Compound & Symmetry & Functional & V/N [Å^3/atom] \\
\hline
Ta$_8$N & P4$_2$/mnm, tetragonal & r²SCAN & 16.6 \\
KFeMo2O8 & P-3m1 & r²SCAN+U & 16.5 \\